First-principles data

compound  symmetry  system  functional  remark  result
Ba2 La1 O6 Zr1  C2/m  -  MACE-MPA-0 (machine-learned potential)  -  lowest Γ-point phonon frequency excluding acoustic modes (imaginary reported as negative) 46.35 1/cm
Ag1 Al4 Pt1 Sr2  Amm2  -  r2SCAN meta-GGA  -  computed band gap in the presence of spin-orbit coupling 0.00 eV
(110) MgCu2-type SrAl2 surface  Fd-3m  terminated by a half-occupied layer of Al, with SrAl beneath  r2SCAN meta-GGA  -  work function 3.47 eV
(010) Mo1 Ti1 surface  Pmmn  14.1 Å thick  WC  doubtful: it includes the strain energy of another functional's geometry  surface energy 2.89 J/m2
C6H4N3Cl  P-1  -  r2SCAN+rVV10  -  elastic shear modulus 9.1 GPa; E-modulus 22.9 GPa; Poisson's coefficient ν 0.26; mass density 1.78 g/cm3; hydrostatic bulk modulus 14.7 GPa; elastic anisotropy (universal index) 3.0
Ba1 H5 Rh1 Sr1  Imm2  -2.4% axial strain in the [100] direction  HSE06 hybrid DFT  -  electron effective mass m* 0.61 mₑ
Ga1 N1 Zr2  P6_3/mmc  -  HSE06 hybrid DFT  -  average volume per atom 16.0 Å³ per atom
As1 Ru1 Ti1  P-62m  -  HSE06 hybrid DFT  -  computed Eg 0.00 eV